{"formula": "AlTaTe4", "sg": "P-6m2", "xc": "PBE+D3(BJ)", "cell volume V (12 atoms) [Å³]": 309.3}
{"formula": "B6 Br1 K3 O10", "sg": "#160", "xc": "r²SCAN", "cell volume V (hexagonal axes) [Å³]": 784.8, "number of formula units Z": 3, "volume per atom [Å³]": 13.08}
{"formula": "CaV2As2", "sg": "P-3m1", "xc": "GGA-PBE", "volume of the unit cell [Å³]": 98.67, "number of formula units Z": 1}
{"formula": "Cs1 Na2 Rb1 S4 Zn2", "sg": "#5", "xc": "SOGGA", "cell volume [Å³]": 504.0, "number of formula units Z": 2}
{"formula": "Ag2 Ca1 S2", "sg": "#139", "xc": "SevenNet-0 (machine-learned potential)", "unit-cell volume (10 atoms) [Å³]": 208.2}
{"formula": "Fe3 Mn3 Sn2", "sg": "#99", "xc": "PET-OMat-S (machine-learned potential)", "unit cell volume (Z = 1) [Å³]": 112.8}
{"formula": "Rh2 V1", "sg": "#63", "xc": "r²SCAN", "volume of the unit cell (12 atoms) [Å³]": 162.8, "volume per atom [Å³]": 13.57}
{"formula": "SnC3Si", "sg": "R3m", "xc": "MACE-MPA-0 (machine-learned potential)", "volume of the unit cell (hexagonal axes) [Å³]": 354.3, "number of formula units Z": 6}